Computed values

Q: What does diffusion Monte Carlo on cohesion (with LDA's fixed nodes) give for ordered MgSe0.8S0.2 [#166]?
A: The cohesive energy by diffusion Monte Carlo is 3.62 eV per atom.

Task: estimate the diffusion Monte Carlo on cohesion (with LDA's fixed nodes) result for gamma-Be2(BO3)F.
Answer: cohesive energy by diffusion Monte Carlo 6.21 eV per atom